According to r2SCAN+rVV10, Fr4OBr2 (I4/mmm) has an EFG Vzz (O) of 1.61 ×10²¹ V/m², an EFG asymmetry parameter η at the O site of 0.00, a magnitude of e²qQ/h at the O site of 0.994 MHz, a highest zero-field quadrupole resonance frequency of the O nuclei of 0.298 MHz, an EFG Vzz (Br) of -3.05 ×10²¹ V/m² and an EFG asymmetry parameter η at the Br site of 0.00. At the r2SCAN+rVV10 level, AgLaTe₂ (P2/m) shows an EFG Vzz (Ag) of 1.35 ×10²¹ V/m² and an EFG asymmetry parameter η at the Ag site of 0.21. At the r²SCAN level, Mn₂Pd₉Sc (P4/mmm) shows an EFG Vzz (Sc) of -0.22 ×10²¹ V/m², an EFG asymmetry parameter η at the Sc site of 0.00, a magnitude of e²qQ/h at the Sc site of 1.16 MHz, a highest zero-field quadrupole resonance frequency of the Sc nuclei of 0.248 MHz and an EFG Vzz (Mn) of 0.03 ×10²¹ V/m². At the r2SCAN+rVV10 level, ordered YTe₀.₂₅Se₀.₇₅ (P6₃/mmc) shows an EFG Vzz (Te) of 8.12 ×10²¹ V/m² and an EFG asymmetry parameter η at the Te site of 0.00. At the r2SCAN+U+rVV10 level, Cl₈Fe₂Ni (C2/m) shows an EFG Vzz (Ni) of 1.28 ×10²¹ V/m², an EFG asymmetry parameter η at the Ni site of 0.15, a magnitude of e²qQ/h at the Ni site of 5.02 MHz, a highest zero-field quadrupole resonance frequency of the Ni nuclei of 2.52 MHz, an EFG Vzz (Fe) of -4.89 ×10²¹ V/m² and an EFG asymmetry parameter η at the Fe site of 0.72. According to r²SCAN, AlGaS₄Zn (I4̄) has an EFG Vzz (Zn) of 1.20 ×10²¹ V/m², an EFG asymmetry parameter η at the Zn site of 0.00, a magnitude of e²qQ/h at the Zn site of 3.54 MHz, a highest zero-field quadrupole resonance frequency of the Zn nuclei of 1.06 MHz, an EFG Vzz (Ga) of -0.64 ×10²¹ V/m² and an EFG asymmetry parameter η at the Ga site of 0.00. According to r2SCAN+rVV10, AgCl₄Li (C2/c) has an EFG Vzz (Li) of 0.015 ×10²¹ V/m², an EFG asymmetry parameter η at the Li site of 0.15, a magnitude of e²qQ/h at the Li site of 0.015 MHz, a highest zero-field quadrupole resonance frequency of the Li nuclei of 0.007 MHz, an EFG Vzz (Ag) of -10.7 ×10²¹ V/m² and an EFG asymmetry parameter η at the Ag site of 0.03. At the r²SCAN level, Sr5ZnGa4 (P4/mmm) shows an EFG Vzz (Zn) of 1.03 ×10²¹ V/m², an EFG asymmetry parameter η at the Zn site of 0.00, a magnitude of e²qQ/h at the Zn site of 3.05 MHz and a highest zero-field quadrupole resonance frequency of the Zn nuclei of 0.915 MHz. According to r²SCAN, Sc₄Se₃Si (I4/mmm) has an EFG Vzz (Si) of -1.48 ×10²¹ V/m² and an EFG asymmetry parameter η at the Si site of 0.00. According to r2SCAN+U+rVV10, Cl₆CrK₂Tl₂ (C2/m) has an EFG Vzz (K) of 1.04 ×10²¹ V/m², an EFG asymmetry parameter η at the K site of 0.81, a magnitude of e²qQ/h at the K site of 1.51 MHz, a highest zero-field quadrupole resonance frequency of the K nuclei of 0.836 MHz, an EFG Vzz (Tl) of 5.73 ×10²¹ V/m² and an EFG asymmetry parameter η at the Tl site of 0.64. According to r2SCAN+rVV10, CsCu₂I₄Tl (I222) has an EFG Vzz (Cu) of -6.57 ×10²¹ V/m², an EFG asymmetry parameter η at the Cu site of 0.08, a magnitude of e²qQ/h at the Cu site of 34.9 MHz, a highest zero-field quadrupole resonance frequency of the Cu nuclei of 17.5 MHz, an EFG Vzz (I) of 27.3 ×10²¹ V/m² and an EFG asymmetry parameter η at the I site of 0.55. At the r²SCAN level, BrN₂Sr₂ (C2/c) shows an EFG Vzz (Sr) of 3.73 ×10²¹ V/m², an EFG asymmetry parameter η at the Sr site of 0.65, a magnitude of e²qQ/h at the Sr site of 27.5 MHz, a highest zero-field quadrupole resonance frequency of the Sr nuclei of 4.42 MHz, an EFG Vzz (N) of -6.97 ×10²¹ V/m² and an EFG asymmetry parameter η at the N site of 0.19. At the r2SCAN+rVV10 level, LaSb₃Se₆ (P2₁/m) shows an EFG Vzz (La) of -3.54 ×10²¹ V/m², an EFG asymmetry parameter η at the La site of 0.05, a magnitude of e²qQ/h at the La site of 17.6 MHz and a highest zero-field quadrupole resonance frequency of the La nuclei of 3.78 MHz. At the r2SCAN+U level, Sr2CePuO6 (P21/c) shows an EFG Vzz (Sr) of -5.79 ×10²¹ V/m², an EFG asymmetry parameter η at the Sr site of 0.44, a magnitude of e²qQ/h at the Sr site of 42.7 MHz and a highest zero-field quadrupole resonance frequency of the Sr nuclei of 7.01 MHz. At the r2SCAN+rVV10 level, WOBr₄ (tungsten oxytetrabromide) (I4) shows an EFG Vzz (Br) of 25.6 ×10²¹ V/m², an EFG asymmetry parameter η at the Br site of 0.10, a magnitude of e²qQ/h at the Br site of 191 MHz and a highest zero-field quadrupole resonance frequency of the Br nuclei of 95.8 MHz. At the r²SCAN level, Al₃Pd₁₂Zr (P4/mmm) shows an EFG Vzz (Zr) of -0.12 ×10²¹ V/m², an EFG asymmetry parameter η at the Zr site of 0.00, a magnitude of e²qQ/h at the Zr site of 0.492 MHz and a highest zero-field quadrupole resonance frequency of the Zr nuclei of 0.147 MHz. At the r2SCAN+rVV10 level, CsGeRbS₂Te (C2/m) shows an EFG Vzz (Cs) of -6.02 ×10²¹ V/m², an EFG asymmetry parameter η at the Cs site of 0.91, a magnitude of e²qQ/h at the Cs site of 0.500 MHz, a highest zero-field quadrupole resonance frequency of the Cs nuclei of 0.097 MHz, an EFG Vzz (Rb) of -2.74 ×10²¹ V/m² and an EFG asymmetry parameter η at the Rb site of 0.95. According to r²SCAN, AgZrTeO6 (C2/c) has an EFG Vzz (Te) of 5.62 ×10²¹ V/m² and an EFG asymmetry parameter η at the Te site of 0.07. According to r2SCAN+rVV10, Ag₂NSSr₆ (P2₁/c) has an EFG Vzz (S) of -0.48 ×10²¹ V/m², an EFG asymmetry parameter η at the S site of 0.60, a magnitude of e²qQ/h at the S site of 0.808 MHz and a highest zero-field quadrupole resonance frequency of the S nuclei of 0.427 MHz. At the r2SCAN+rVV10 level, CsRb2Np3S8 (R3m) shows an EFG Vzz (Cs) of -11.6 ×10²¹ V/m², an EFG asymmetry parameter η at the Cs site of 0.05, a magnitude of e²qQ/h at the Cs site of 0.962 MHz and a highest zero-field quadrupole resonance frequency of the Cs nuclei of 0.206 MHz. According to r²SCAN, Cl₂F₄PdRb₂ (I4/mmm) has an EFG Vzz (Rb) of 3.40 ×10²¹ V/m², an EFG asymmetry parameter η at the Rb site of 0.00, a magnitude of e²qQ/h at the Rb site of 11.0 MHz, a highest zero-field quadrupole resonance frequency of the Rb nuclei of 5.49 MHz, an EFG Vzz (Cl) of 26.6 ×10²¹ V/m² and an EFG asymmetry parameter η at the Cl site of 0.00. According to r²SCAN, AlBa₂H₇ (C2/c) has an EFG Vzz (Al) of 0.62 ×10²¹ V/m², an EFG asymmetry parameter η at the Al site of 0.31, a magnitude of e²qQ/h at the Al site of 2.19 MHz and a highest zero-field quadrupole resonance frequency of the Al nuclei of 0.646 MHz. At the r2SCAN+rVV10 level, K2Tl3InBr6 (C2/m) shows an EFG Vzz (K) of -0.063 ×10²¹ V/m², an EFG asymmetry parameter η at the K site of 0.58, a magnitude of e²qQ/h at the K site of 0.092 MHz, a highest zero-field quadrupole resonance frequency of the K nuclei of 0.049 MHz, an EFG Vzz (In) of 0.40 ×10²¹ V/m² and an EFG asymmetry parameter η at the In site of 0.43. According to r2SCAN+rVV10, La3PTe2 (C2/m) has an EFG Vzz (P) of 0.22 ×10²¹ V/m² and an EFG asymmetry parameter η at the P site of 0.38. According to r2SCAN+U, Co₂Li₆O₇ (P1̄) has an EFG Vzz (Co) of -13.6 ×10²¹ V/m², an EFG asymmetry parameter η at the Co site of 0.14, a magnitude of e²qQ/h at the Co site of 138 MHz and a highest zero-field quadrupole resonance frequency of the Co nuclei of 29.5 MHz. According to r²SCAN, cubic calcium titanate has an EFG Vzz (Ca) of 0.00 ×10²¹ V/m², an EFG Vzz (Ti) of 0.00 ×10²¹ V/m², an EFG Vzz (O) of 0.45 ×10²¹ V/m², an EFG asymmetry parameter η at the O site of 0.00, a magnitude of e²qQ/h at the O site of 0.281 MHz and a highest zero-field quadrupole resonance frequency of the O nuclei of 0.084 MHz. According to r²SCAN, Pd5Pt6Zn (Immm) has an EFG Vzz (Zn) of 0.30 ×10²¹ V/m², an EFG asymmetry parameter η at the Zn site of 0.59, a magnitude of e²qQ/h at the Zn site of 0.881 MHz and a highest zero-field quadrupole resonance frequency of the Zn nuclei of 0.249 MHz. According to r²SCAN, YVFe11 (Imm2) has an EFG Vzz (Y) of 2.21 ×10²¹ V/m², an EFG asymmetry parameter η at the Y site of 0.03, an EFG Vzz (V) of -2.34 ×10²¹ V/m², an EFG asymmetry parameter η at the V site of 0.27, a magnitude of e²qQ/h at the V site of 2.94 MHz and a highest zero-field quadrupole resonance frequency of the V nuclei of 0.625 MHz. According to r2SCAN+rVV10, BeCl₄KNa (P2₁/m) has an EFG Vzz (K) of -0.92 ×10²¹ V/m², an EFG asymmetry parameter η at the K site of 0.36, a magnitude of e²qQ/h at the K site of 1.34 MHz, a highest zero-field quadrupole resonance frequency of the K nuclei of 0.685 MHz, an EFG Vzz (Na) of 0.41 ×10²¹ V/m² and an EFG asymmetry parameter η at the Na site of 0.61. According to r2SCAN+U, O₂₄TiV₁₅ (P1) has an EFG Vzz (Ti) of 1.53 ×10²¹ V/m², an EFG asymmetry parameter η at the Ti site of 0.60, a magnitude of e²qQ/h at the Ti site of 9.14 MHz and a highest zero-field quadrupole resonance frequency of the Ti nuclei of 1.88 MHz. At the r2SCAN+rVV10 level, K2CeScS4 (P2/m) shows an EFG Vzz (Sc) of 1.11 ×10²¹ V/m², an EFG asymmetry parameter η at the Sc site of 0.55, a magnitude of e²qQ/h at the Sc site of 5.92 MHz and a highest zero-field quadrupole resonance frequency of the Sc nuclei of 1.23 MHz. According to r²SCAN, LiLa2IrO6 (P21/c) has an EFG Vzz (Li) of 0.06 ×10²¹ V/m², an EFG asymmetry parameter η at the Li site of 0.53, a magnitude of e²qQ/h at the Li site of 0.058 MHz, a highest zero-field quadrupole resonance frequency of the Li nuclei of 0.030 MHz, an EFG Vzz (La) of -9.96 ×10²¹ V/m² and an EFG asymmetry parameter η at the La site of 0.44.